Calculations on Cd3SeTe2 (Pmm2, #25) with DFT-PBEsol yield a unit cell volume (Z = 2) of 384.7 Å³. Calculations on BaCaScTiO6 (F-43m, #216) with MS-B86bl yield a unit-cell volume of 536.6 Å³, a number of formula units Z of 4 and a volume per atom of 13.41 Å³. With DFT-PBE, we obtain for cubic BAs a cell volume V (8 atoms) of 111.9 Å³. Calculations on YSc2Al3N6 (C2/m, #12) with DFT-PBE yield a cell volume (24 atoms) of 275.1 Å³ and a volume per atom of 11.46 Å³. With optB88-vdW, we obtain for Nb4Rh4SbP3 (P-43m, #215) a cell volume V (12 atoms) of 214.1 Å³. With BEEF-vdW, we obtain for Cs2NaGaBr6 (Fm-3m, #225) a conventional cell volume of 1418 Å³ and a number of atoms in the cell of 40. With r2SCAN+rVV10, we obtain for TaNbPt4Al6 (I4/mmm, #139) a unit-cell volume of 362.9 Å³, a number of atoms in the cell of 24 and a volume per atom of 15.12 Å³. Calculations on ScAlN2 (Fd-3m, #227) with DFT (LDA) yield a volume of the conventional unit cell of 610.7 Å³, a number of formula units Z of 16 and a volume per atom of 9.543 Å³. Calculations on GaAl3AsPSb2 (Cm, #8) with PET-OMat-S (machine-learned potential) yield a cell volume of 415.3 Å³, a number of formula units Z of 2 and a volume per atom of 25.96 Å³. With DFT-PBE, we obtain for NbP (I4_1md, #109) a unit-cell volume (8 atoms) of 127.9 Å³. Calculations on RuSe2 (Pa-3) with PET-OMAD-S (machine-learned potential) yield a volume of the unit cell (Z = 4) of 206.8 Å³ and a volume per atom of 17.24 Å³. With DFT-r2SCAN, we obtain for LiNiSi2 (Fm-3m, #225) a unit-cell volume of 190.2 Å³ and a number of formula units Z of 4.